monoclinic PuMg₃N₄ (P2/c) by DFT (r2SCAN) → Pu-projected spin moment magnitude from a calculation with spin-orbit coupling 2.00 Bohr magnetons
cubic RhEuRa₂O₆ (Fm3̄m) by DFT (r2SCAN) → Eu-projected spin moment magnitude from a calculation with spin-orbit coupling 5.98 Bohr magnetons, Rh-projected spin moment magnitude from a calculation with spin-orbit coupling 0.93 Bohr magnetons, O-projected spin moment magnitude from a calculation with spin-orbit coupling 0.17 Bohr magnetons, net spin moment μ_S from a spin-orbit calculation 3.99 μB per formula unit
monoclinic AuMn₂I₈ (C2/m) by r²SCAN+U+rVV10 → Mn-projected spin moment magnitude from a calculation with spin-orbit coupling 4.45 Bohr magnetons, net spin moment μ_S from a spin-orbit calculation 9.08 μB per formula unit
NaMn3I8 (R-3m) by r²SCAN+U+rVV10 → Mn-projected spin moment magnitude from a calculation with spin-orbit coupling 4.57 Bohr magnetons, net spin moment μ_S from a spin-orbit calculation 14.14 μB per formula unit
orthorhombic NaYbCO₃F₂ (Pnma) by DFT (r2SCAN) → Yb-projected spin moment magnitude from a calculation with spin-orbit coupling 0.86 Bohr magnetons, net spin moment μ_S from a spin-orbit calculation 0.91 μB per formula unit
Ni4Pd4Pt (I4/mmm) by DFT (r2SCAN) → Ni-projected spin moment magnitude from a calculation with spin-orbit coupling 0.98 Bohr magnetons, Pd-projected spin moment magnitude from a calculation with spin-orbit coupling 0.29 Bohr magnetons, Pt-projected spin moment magnitude from a calculation with spin-orbit coupling 0.38 Bohr magnetons, net spin moment μ_S from a spin-orbit calculation 5.09 μB per formula unit
rhombohedral OsCa₃LiO₆ (R3̄c) by DFT (r2SCAN) → Os-projected spin moment magnitude from a calculation with spin-orbit coupling 1.27 Bohr magnetons
monoclinic VLi₄I₆F (Cm) by r²SCAN+U+rVV10 → V-projected spin moment magnitude from a calculation with spin-orbit coupling 2.01 Bohr magnetons
tetragonal TiHf₂Si₂ (P4/mbm) by DFT (r2SCAN) → Ti-projected spin moment magnitude from a calculation with spin-orbit coupling 0.64 Bohr magnetons
tetragonal SnCrSeF₂ (P4/mmm) by DFT (r2SCAN) → Cr-projected spin moment magnitude from a calculation with spin-orbit coupling 3.05 Bohr magnetons, net spin moment μ_S from a spin-orbit calculation 4.00 μB per formula unit
FeWN2 (P63/mmc) by DFT (r2SCAN) → Fe-projected spin moment magnitude from a calculation with spin-orbit coupling 3.36 Bohr magnetons
cubic RhCoTiHf (F4̄3m) by DFT (r2SCAN) → Co-projected spin moment magnitude from a calculation with spin-orbit coupling 1.57 Bohr magnetons, Rh-projected spin moment magnitude from a calculation with spin-orbit coupling 0.33 Bohr magnetons, net spin moment μ_S from a spin-orbit calculation 1.75 μB per formula unit
monoclinic FeUH₆ (C2/m) by DFT (r2SCAN) → U-projected spin moment magnitude from a calculation with spin-orbit coupling 1.65 Bohr magnetons, net spin moment μ_S from a spin-orbit calculation 1.91 μB per formula unit
orthorhombic TiSbSe₃ (Pnma) by r²SCAN+rVV10 → Ti-projected spin moment magnitude from a calculation with spin-orbit coupling 0.77 Bohr magnetons, net spin moment μ_S from a spin-orbit calculation 1.00 μB per formula unit
CsNpS2 (P63/mmc) by r²SCAN+rVV10 → Np-projected spin moment magnitude from a calculation with spin-orbit coupling 3.51 Bohr magnetons, net spin moment μ_S from a spin-orbit calculation 3.88 μB per formula unit
BaGa4AmO8 (Imm2) by DFT (r2SCAN) → Am-projected spin moment magnitude from a calculation with spin-orbit coupling 5.92 Bohr magnetons